Task: estimate the r2SCAN result for NaAl(PO₄)F (space group C2/c, monoclinic).
Answer: E(VB) − E(VB−1) 0.21 eV

Task: estimate the r2SCAN+rVV10 result for RbKZn2Sb2 (space group P-3m1).
Answer: E(VB) − E(VB−1) 0.00 eV

Q: What does r2SCAN+rVV10 give for C₆O₃N₆ (space group P2₁, monoclinic)?
A: The E(VB) − E(VB−1) is 0.00 eV.

Q: What does r2SCAN give for PbTi₂O₅ (space group Pmmn, orthorhombic)?
A: The E(VB) − E(VB−1) is 0.04 eV.

Q: What does r2SCAN give for K2Ca(SeO3)2 (space group R-3m)?
A: The E(VB) − E(VB−1) is 0.30 eV.

Task: estimate the r2SCAN+rVV10 result for C3H3N7O3 (space group P-1).
Answer: E(VB) − E(VB−1) 0.24 eV

Task: estimate the r2SCAN+rVV10 result for CSO₃ClF₃ (space group P2₁/c, monoclinic).
Answer: E(VB) − E(VB−1) 0.00 eV

Task: estimate the r2SCAN+rVV10 result for C₁₆H₈BrClF₃NO (space group P-1, triclinic).
Answer: E(VB) − E(VB−1) 0.16 eV

Task: estimate the r2SCAN result for ZnAs2O4 (space group P42/mbc).
Answer: E(VB) − E(VB−1) 0.00 eV

Task: estimate the r2SCAN+rVV10 result for KAlSiS4 (space group I-4).
Answer: E(VB) − E(VB−1) 0.00 eV

Q: What does r2SCAN give for BaY₂Si₃O₁₀ (space group P2₁/m, monoclinic)?
A: The E(VB) − E(VB−1) is 0.00 eV.

Q: What does r2SCAN give for Pa2O4Se (space group R-3m)?
A: The E(VB) − E(VB−1) is 0.00 eV.

Task: estimate the r2SCAN+rVV10 result for C₂₀H₈O₆ (space group I4₁md, tetragonal).
Answer: E(VB) − E(VB−1) 0.00 eV

Q: What does r2SCAN+rVV10 give for Tl₃TbEr₂Se₆ (space group C2/m, monoclinic)?
A: The E(VB) − E(VB−1) is 1.00 eV.

Q: What does r2SCAN give for CdZnSi2As4 (space group I-4)?
A: The E(VB) − E(VB−1) is 0.05 eV.

Q: What does r2SCAN give for KCa(NH₂)₃ (space group P2₁/c, monoclinic)?
A: The E(VB) − E(VB−1) is 0.00 eV.